Crystal	Symmetry	Method	Remark	Result
Na2ZnSiS4	I-4	r²SCAN+rVV10	-	cell volume V (Z = 2) 345.0 Å³
GeSnC	P3m1	PBEsol	-	unit cell volume (Z = 2) 121.8 Å³; volume per atom 20.29 Å³
Ti-Ir-Bi compound TiIrBi	F-43m, #216	r²SCAN+rVV10	-	unit cell volume 243.7 Å³; number of atoms in the cell 12
terbium vanadate	I41/amd, #141	r²SCAN	-	unit cell volume 322.1 Å³; number of formula units Z 4
vanadium manganese germanide (V3Mn4Ge)	R-3m, #166	r²SCAN	doubtful	volume of the conventional unit cell (hexagonal axes) 326.6 Å³; number of atoms in the cell 24
ordered In0.8Al0.2As	Imm2, #44	mBEEF	-	conventional cell volume 545.4 Å³; number of atoms in the cell 20
Ag5In	P-6m2	r²SCAN	-	volume of the unit cell (6 atoms) 110.1 Å³; volume per atom 18.34 Å³
platinum nickel telluride (Pt2NiTe6)	P-31m, #162	PBEsol	-	unit cell volume (Z = 1) 212.2 Å³
Cu3Si2Te2O13	P-1, #2	r²SCAN+D4	-	cell volume 339.2 Å³; number of atoms in the cell 20; volume per atom 16.96 Å³
Zn5SeS4	I-4	r²SCAN+rVV10	-	unit-cell volume 398.4 Å³; number of atoms in the cell 20; volume per atom 19.92 Å³
KMgBiH6	P3m1	r²SCAN+D3(BJ)	-	conventional cell volume 137.4 Å³; number of formula units Z 1
potassium mercury fluoride (KHg2F5)	Immm, #71	PBEsol	-	volume of the conventional unit cell 245.8 Å³; number of atoms in the cell 16
GaGePb	R-3m, #166	HSE06	-	unit cell volume (hexagonal axes, Z = 6) 506.4 Å³
Fe-Co-Mn-Ni compound Fe8Co6MnNi	Fmmm, #69	r²SCAN	-	unit-cell volume (Z = 4) 737.1 Å³
MgLaYAl	F-43m	r²SCAN	-	unit cell volume (16 atoms) 433.4 Å³
GeSi2	Imma, #74	r²SCAN	-	unit-cell volume (12 atoms) 251.0 Å³
Ta2CN	Amm2	SOGGA	-	unit cell volume (24 atoms) 276.9 Å³
GeSb3	R-3m	HISS	-	unit cell volume (hexagonal axes, 24 atoms) 686.5 Å³; volume per atom 28.60 Å³
Ca-Y-Pt-Cd compound Ca3YPt4Cd2	C2, #5	PET-OMAD-S (machine-learned potential)	-	conventional cell volume (20 atoms) 430.8 Å³; volume per atom 21.54 Å³
zirconium tungsten titanium nitride (ZrWTiN2)	Cc, #9	r²SCAN	-	cell volume 243.2 Å³; number of atoms in the cell 20
MnCr2SnO6	R3	HISS	-	cell volume V (hexagonal axes) 315.8 Å³; number of atoms in the cell 30
HfSiCl	P4/nmm, #129	r²SCAN+rVV10	-	unit-cell volume (Z = 2) 111.8 Å³; volume per atom 18.64 Å³
CaAsP	Pna21	r²SCAN	-	cell volume V 345.3 Å³; number of formula units Z 4
magnesium rhodium silicide (MgRh2Si)	P4/mmm, #123	PBEsol	-	unit cell volume 54.37 Å³; number of atoms in the cell 4